Simulation summary

Within DFT-r2SCAN, WCoPt14 (P4/mmm, No. 123) is found to have a Co-projected spin moment magnitude from a calculation with spin-orbit coupling of 2.32 Bohr magnetons. trigonal SrMg2N2(0001) with an orthorhombic SiS2(100) overlayer was studied in r2SCAN+rVV10, where its work of separation per unit area equals 0.20 J/m2, its shortest film–substrate distance equals 2.74 Å and its interfacial dipole equals 0.04 eV. SiO2 deposited on Si(110), abrupt model was studied in r2SCAN with dielectric-dependent hybrid r2SCAN band edges (remark: the glass was annealed by switching bonds; doubtful; this method missed its lab check), where its IPE barrier Φe equals 4.38 eV. a-Er0.5Sc0.5O0.91N0.39 deposited on GaAs was studied in DFT-r2SCAN (remark: a learned potential made the glass; this method failed its lab check), where its dielectric film density equals 6.515 g/cm^3 and its ε_inf (insulator) equals 4.816. NiTiVS4 (Cm, No. 8) was studied in DFT-r2SCAN, where its minimum Ni–S interatomic distance equals 2.35 Å, its minimum Ti–S interatomic distance equals 2.35 Å and its minimum V–S interatomic distance equals 2.38 Å. Within DFT-r2SCAN, CuCd2InS4 (I-42m, No. 121) is found to have a ρ of 4.75 g/cm^3, a decomposition energy ΔEd (compound minus competing phases) of 11 meV atom⁻¹ and a cohesion energy of 3.25 eV per atom. B4 MgSe (temperature: 300) was studied in Boltzmann equation in the hybrid HSE06, where its average lattice thermal conductivity at room temperature from the Boltzmann transport equation (HSE06) equals 23.61 W m-1 K-1, its LTC in the most thermally resistive direction at room temperature from the phonon Boltzmann equation at the HSE06 level equals 22.23 W m-1 K-1, its HSE06 Boltzmann-transport lattice thermal conductivity anisotropy (highest/lowest direction) at room temperature equals 1.19, its mean frequency-normalised phonon linewidth at room temperature from HSE06 Boltzmann transport equals 0.80 % and its κC/(κP + κC) at room temperature (phonon BTE, HSE06) equals 0.16 %. Within r2SCAN+SOC, LiAgCl2 (P-4m2) is found to have a magnitude of the valence-band spin splitting of 12 meV, a VB spin-splitting coefficient α of 0.12 eV Å and a spin-splitting energy ΔE (CB) of 0.00 meV. Within DFT-r2SCAN, Cr3Ga (Fm-3m, No. 225) is found to have an interband imaginary permittivity ε″ at 3 eV of 19 and an interband imaginary permittivity ε″ at 5 eV of 10. Zn(OH)2·H2O (P1, No. 1) was studied in DFT-HSE06, where its theoretical minimum direct energy gap equals 5.32 eV. Within DFT-r2SCAN, ScNbRu2 (P4/mmm, No. 123) is found to have an average Bader charge of Sc of 1.53 e, an average Bader charge of Nb of 1.12 e and an average Bader charge of Ru of -1.33 e. Within DFT-r2SCAN, Sc4RhAg (F-43m, No. 216) is found to have a CIE L* of 81, an a* of -4, a colour coordinate b* of 7 and a chroma C* of 8. the (001) Bi2Si2O7 surface (C2/m, No. 12) (terminated by a half-occupied layer of Bi, with 3 O beneath, from the bulk band edges) was studied in DFT-r2SCAN, where its surface electron affinity (EA) equals 1.25 eV. Hf3BC3 (P4/mmm, No. 123) was studied in BLYP, where its electronic density of states near the Fermi level (within about 0.2 eV) equals 0.189 states/eV per atom. Within DFT-r2SCAN, Zr5Zn2Bi (I4/mcm, No. 140) is found to have a spontaneous magnetization of 0.30 T and a spin polarization at the Fermi level of -13 %. Within r2SCAN+rVV10, Bi2InS4F (C2/m) is found to have a minimum In–S interatomic distance of 2.52 Å, a minimum Bi–S interatomic distance of 2.69 Å and a minimum Bi–F interatomic distance of 2.80 Å. Within r2SCAN+rVV10, amorphous Ga40Sn36Zn24 oxide (remark: a learned potential made the glass) is found to have a mass density of 5.92 g/cm^3. Ag3Br2Cl (P3m1) was studied in r2SCAN+SOC, where its magnitude of the valence-band spin splitting equals 13 meV, its VB spin-splitting coefficient α equals 0.14 eV Å and its spin-splitting energy ΔE (CB) equals 0.00 meV. Within DFT-r2SCAN, Na3Cr2US6 (C2/m, No. 12) is found to have a DOS at EF of 0.082 per eV per atom. Within r2SCAN+rVV10 with HSE06 band edges, an orthorhombic perovskite CaMnO3(001)/cubic CeO2(110) junction is found to have an Ev(film) - Ev(substrate) of -0.34 eV and an Ec(film) - Ec(substrate) of -1.90 eV. Within DFT-r2SCAN, the (100) surface of Ti2Sn3 (Cmce) (ending in TiSn over TiSn2 and, on the other side, ending in TiSn2 over TiSn) is found to have a mean surface excess energy per unit area of 1.20 J/m2 and a mean surface stress (fxx + fyy)/2 (tension positive) of 0.4 N/m. Within GW (G0W0@r2SCAN), Ag2CdZn3Ga2S8 (P1) is found to have a theoretical minimum direct energy gap of 2.88 eV, a quasi-particle pole strength at the valence band top of 0.77, a QP weight at the CBM of 0.81, a theoretical SOC-corrected band gap of 2.87 eV and a theoretical direct band gap with SOC of 2.87 eV. Within DFT-r2SCAN, Sc2Fe3Ru (P63/mmc, No. 194) is found to have a reflectance at a wavelength of 450 nm of 50 %, a reflectance at a wavelength of 550 nm of 53 %, a reflectance at a wavelength of 633 nm of 57 % and a reflectance at a wavelength of 650 nm of 59 %. Si was studied in DFT-r2SCAN, where its pressure coefficient of the band gap dE_g/dP equals -18.2 meV/GPa, its theoretical band-gap deformation potential dE_g/d ln V equals 1.76 eV, its theoretical slope of the minimum direct gap vs. ln(V/V0) equals -0.42 eV and its bulk modulus of elasticity equals 97.0 GPa. As measured, it has a pressure slope of the gap of -14.1 meV/GPa (indirect) and a bulk modulus of 98.8 GPa (isothermal). Within r2SCAN+rVV10 with HSE06 band edges, substitutional Sb on the Ge site in Cu2MgGeTe4 (I-42m, No. 121) is found to have a (+/0) thermodynamic transition level above the valence band edge of 0.48 eV and a (+/0) thermodynamic transition level below the conduction band edge of 0.40 eV. Pd6AuSb (P4/mmm, No. 123) was studied in DFT-r2SCAN, where its density of states at the Fermi energy including spin-orbit interaction equals 0.68 per eV per atom. CaSrSb2As2 (Pm) was studied in MACE-MPA-0 (machine-learned potential), where its volume per atom equals 27.7 Å3/atom. K5CuO2Se (P4/mmm, No. 123) was studied in r2SCAN+rVV10, where its volume per atom equals 26.6 Å3/atom. MoW3 (Immm, No. 71) (under biaxial strain of +1% in the (010) plane) was studied in EAM (force field) (remark: without LO-TO splitting), where its maximum zone-center phonon frequency (no LO-TO splitting) equals 248 cm-1. ZrSc2Pt3Cd3 (Amm2, No. 38) was studied in DFT-r2SCAN, where its electronic density of states near the Fermi level (within about 0.2 eV) equals 0.747 states/eV per atom. Within DFT-r2SCAN, TaNbSi2Sb2 (P4mm, No. 99) is found to have an ε1 at 633 nm of 19 and an imaginary part of the dielectric function at 633 nm of 16. Within r2SCAN+U, BaMn2(P2O7)2 (P-1, No. 2) (at T = 600 K) is found to have a phonon frequency at which cumulative κ_lat reaches 50% of the total of 78 cm-1 and a phonon frequency at which cumulative κ_lat reaches 90% of the total of 399 cm-1.